First-principles data

compound & space group & theory & result \\
\hline
Sc3Ni2Si3 & Cmcm & r2SCAN & elastic constant C44 90.0 GPa; elastic constant C55 84.2 GPa; elastic constant C66 81.9 GPa \\
Sc2Pd3Ge2 & C2/m & r2SCAN & elastic constant C44 63.6 GPa; elastic constant C55 49.2 GPa; elastic constant C66 51.6 GPa; elastic constant C15 10.7 GPa; elastic constant C25 20.8 GPa; elastic constant C35 -10.3 GPa \\
Sc12C5S & C2/m & r2SCAN & elastic constant C44 18.0 GPa; elastic constant C55 18.2 GPa; elastic constant C66 75.7 GPa; elastic constant C15 13.2 GPa; elastic constant C25 -13.1 GPa; elastic constant C35 0.0 GPa \\
C5H9NS2 & P-1 & r2SCAN+rVV10 & elastic constant C24 -1.9 GPa; elastic constant C25 -1.5 GPa; elastic constant C26 -1.4 GPa; elastic constant C34 -0.7 GPa; elastic constant C35 -0.8 GPa; elastic constant C36 -0.1 GPa \\